| formula | symmetry | case | theory | remark | result |
|---|---|---|---|---|---|
| hexagonal La2O2S | - | - | AMSET without the carriers' screening of phonons (r2SCAN's bands fitted to HSE06's, with spin-orbit coupling) | - | share of polar phonons in the pure crystal's scattering of holes at 900 K 93 %; ratio of the best axis's peak power factor with holes at 900 K by AMSET to the worst axis's at that doping 3.7; peak power factor with holes at 900 K by AMSET along the best axis 4.5 μW/(cm K²); conductivity with 10¹⁹ holes per cm³ at 900 K by AMSET 2 S/cm; mobility with 10¹⁹ holes per cm³ at 900 K by AMSET 1 cm²/(V s) |
| Ga3Mn4Cr2N3 | #15 | - | DFT (r2SCAN) | - | formation energy -0.46 eV/atom |
| BeMgS2 | #122 | 300 K | DFT (r2SCAN) | - | frequency below which heat is carried (50%) 86 cm-1; frequency below which heat is carried (90%) 223 cm-1 |
| MnSn2TaO8 | Cmmm | - | r2SCAN+U | - | density 7.19 g/cm³; formation energy with spin-orbit coupling -2.304 eV/atom |
| Ni2ScLa2 | #127 | - | DFT (r2SCAN) | - | volume 22.6 Å³/atom |
| LaNi6Ga4 | P-6m2 | - | DFT (r2SCAN) | - | unscreened plasma energy of free electrons 3.43 eV; least unscreened plasma energy over polarisations 3.25 eV; lowest plasmon 14.45 eV; plasmonic quality −ε1/ε2 at 633 nm 0.32; sunlight absorbed by an opaque piece 41 %; daylight through a 10 nm film 29 % |
| Zn2Cd2STe3 | #6 | - | M06-SX | - | computed band gap 0.91 eV |
| Ga2AuCuTe4 | #7 | temperature: 900, bands: hse06, carriers: holes, doping: 19 | strained cells' levels (r2SCAN, without spin-orbit coupling) | - | holes' deformation potential 2.5 eV |
| Lu2RaF8 | #12 | - | r2SCAN shifted to the HSE06 gap | - | refractive index at long wavelengths 1.57; electronic permittivity 2.47; refractive index at 589 nm 1.58; birefringence at long wavelengths 0.012; birefringence at 589 nm 0.013; Abbe number 110 |
| WMoRuNi | Pmm2 | -1.6% uniaxial strain along [010] | PET-OMat-S (machine-learned potential) | - | volume 14.1 Å³/atom |
| Al6RhNi2Co2Ru | #25 | - | BLYP | doubtful: it includes the strain energy of another functional's geometry | energy of mixing from RuCo2Ni3Al6 and RuCo2Rh3Al6 in the Pmm2 structure 1.981 meV/atom |
| InIrRuSc | #47 | - | DFT (r2SCAN) | - | unscreened plasma energy of free electrons 5.01 eV; least unscreened plasma energy over polarisations 4.77 eV; lowest plasmon 12.58 eV; sunlight absorbed by an opaque piece 48 %; daylight through a 10 nm film 25 %; width of hyperbolic range 0.00 eV |